We ran r²SCAN on ZnV2 (space group Fmmm) and found that its net moment per formula unit is 0.00 μB.

When IrLuF6 (space group R-3) is calculated with r2SCAN+rVV10, the net moment per formula unit is 0.00 μB.